DFT results

* CdTaO3 [Pm-3m]: SevenNet-0 (machine-learned potential) volume of the unit cell (Z = 1) 64.90 Å³, volume per atom 12.98 Å³
* Y8C3S [R-3m]: r2SCAN+rVV10 unit cell volume (hexagonal axes) 857.9 Å³, number of atoms in the cell 36
* Sr4Zn3F14 [P-62m]: r2SCAN meta-GGA unit-cell volume 281.8 Å³, number of atoms in the cell 21
* gallium antimonide: r2SCAN meta-GGA volume of the conventional unit cell (Z = 4) 230.6 Å³
* Ir4In3Sn3 [P2/m]: PET-MAD-S 1.6 (machine-learned potential) volume of the unit cell 194.6 Å³, number of formula units Z 1
* germanium(II) oxide [P4/nmm]: DFT-LDA cell volume (Z = 2) 52.12 Å³
* silicon ditelluride [Ibam]: HSE06 hybrid DFT volume of the unit cell 486.5 Å³, number of formula units Z 4
* BaPb3-type yttrium trialuminide: r2SCAN meta-GGA volume of the unit cell (hexagonal axes) 698.8 Å³, number of atoms in the cell 36
* Ag2SiS3 [Cmc21]: PET-OMat-S (machine-learned potential) unit-cell volume 523.7 Å³, number of formula units Z 4, volume per atom 21.82 Å³
* Cd4HgSTe4 [Cm]: PET-OMAD-S (machine-learned potential) unit-cell volume (20 atoms) 643.6 Å³, volume per atom 32.18 Å³
* silicon diselenide [P42/nmc]: HSE06+D3 unit cell volume (24 atoms) 572.4 Å³, volume per atom 23.85 Å³
* Pd3Sn [Fm-3m]: r2SCAN meta-GGA unit-cell volume (16 atoms) 258.3 Å³, volume per atom 16.14 Å³